We ran r²SCAN on Cs2MnSe2 (Ibam) and found that its θ_CW is -533 K.